Calculated properties

formula, symmetry, functional, volume per atom [A^3/atom]
Ag6Zn7, I4/mmm, r²SCAN, 15.4